First-principles data

Immm LiC(101) on P63/mmc BN(0001) | r2SCAN+rVV10 with HSE06 band edges | valence band offset E$_{v}$(LiC) − E$_{v}$(BN): 0.203 eV | conduction band offset E$_{c}$(LiC) − E$_{c}$(BN): -0.671 eV
hexagonal MoS$_{2}$(0001) on a monoclinic XeF$_{4}$(10$\bar{2}$) substrate | r2SCAN+rVV10 with HSE06 band edges | valence band offset E$_{v}$(MoS$_{2}$) − E$_{v}$(XeF$_{4}$): 3.91 eV | conduction band offset E$_{c}$(MoS$_{2}$) − E$_{c}$(XeF$_{4}$): 0.704 eV
orthorhombic perovskite BaTiO$_{3}$(100) on a cubic CsPbCl$_{3}$(100) substrate | r2SCAN+rVV10 with HSE06 band edges | valence band offset E$_{v}$(BaTiO$_{3}$) − E$_{v}$(CsPbCl$_{3}$): -2.71 eV
tetragonal ZnSnAs$_{2}$(100) on a cubic CdS(100) substrate, coincidence cell 2 | r2SCAN+rVV10 (remark: not checked against measurements) | valence band offset E$_{v}$(ZnSnAs$_{2}$) − E$_{v}$(CdS): 1.03 eV | conduction band offset E$_{c}$(ZnSnAs$_{2}$) − E$_{c}$(CdS): -0.21 eV
tetragonal AlInAs$_{2}$(100) [zincblende (110)] on a monoclinic HfO$_{2}$(111) substrate | r2SCAN+rVV10 with HSE06 band edges | valence band offset E$_{v}$(AlInAs$_{2}$) − E$_{v}$(HfO$_{2}$): 3.74 eV | conduction band offset E$_{c}$(AlInAs$_{2}$) − E$_{c}$(HfO$_{2}$): -0.531 eV
trigonal HfS$_{2}$(0001) on a cubic HfO$_{2}$(111) substrate, coincidence cell 2 | r2SCAN+rVV10 with HSE06 band edges | valence band offset E$_{v}$(HfS$_{2}$) − E$_{v}$(HfO$_{2}$): 1.10 eV | conduction band offset E$_{c}$(HfS$_{2}$) − E$_{c}$(HfO$_{2}$): -2.49 eV
orthorhombic PbBr$_{2}$(001) on a monoclinic GaTe(20$\bar{1}$) substrate | r2SCAN+rVV10 with HSE06 band edges | valence band offset E$_{v}$(PbBr$_{2}$) − E$_{v}$(GaTe): -1.73 eV
Pbca HfO2(011) on P2/c Lu2WO6(100) | r2SCAN+rVV10 with HSE06 band edges | valence band offset E$_{v}$(HfO$_{2}$) − E$_{v}$(Lu$_{2}$WO$_{6}$): 0.47 eV | conduction band offset E$_{c}$(HfO$_{2}$) − E$_{c}$(Lu$_{2}$WO$_{6}$): 1.73 eV
tetragonal AgAlS$_{2}$(110) on a cubic Si(110) substrate, coincidence cell 2 | r2SCAN+rVV10 with HSE06 band edges | valence band offset E$_{v}$(AgAlS$_{2}$) − E$_{v}$(Si): -1.63 eV | conduction band offset E$_{c}$(AgAlS$_{2}$) − E$_{c}$(Si): 0.445 eV
B1 MgO(100) on a cubic SrTiO$_{3}$(100) substrate | r2SCAN+rVV10 with dielectric-dependent hybrid r2SCAN band edges (remark: this method missed its lab check) | valence band offset E$_{v}$(MgO) − E$_{v}$(SrTiO$_{3}$): -1.30 eV | conduction band offset E$_{c}$(MgO) − E$_{c}$(SrTiO$_{3}$): 3.75 eV; vs measured: the interface of MgO with SrTiO3: valence band offset 0 eV (in size)
tetragonal Na$_{2}$HgO$_{2}$(001) on a cubic In$_{2}$O$_{3}$(100) substrate, coincidence cell 2 | r2SCAN+rVV10 with HSE06 band edges | valence band offset E$_{v}$(Na$_{2}$HgO$_{2}$) − E$_{v}$(In$_{2}$O$_{3}$): 1.10 eV | conduction band offset E$_{c}$(Na$_{2}$HgO$_{2}$) − E$_{c}$(In$_{2}$O$_{3}$): 1.29 eV
F-43m AlP(110) on I-42d ZnSiAs2(110), fit 2 | r2SCAN+rVV10 with HSE06 band edges (remark: this method missed its lab check) | valence band offset E$_{v}$(AlP) − E$_{v}$(ZnSiAs$_{2}$): -0.98 eV | conduction band offset E$_{c}$(AlP) − E$_{c}$(ZnSiAs$_{2}$): -0.41 eV